Simulation summary

Crystal; Space group; Theory; Result
MgZr(CN2)3; No. 182; r2SCAN; "conventional cell volume 301.4 Å³; number of formula units Z 2"
CaMnN2; No. 122; PBEsol; "cell volume V (Z = 4) 194.1 Å³; volume per atom 12.13 Å³"
ordered Zr0.75Ti0.25Sb; No. 156; PBEsol; "unit cell volume 186.6 Å³; number of atoms in the cell 8"
Sr2Lu2Cu2SeS5; No. 8; PET-OMAD-S (machine-learned potential); "unit cell volume 498.0 Å³; number of formula units Z 2"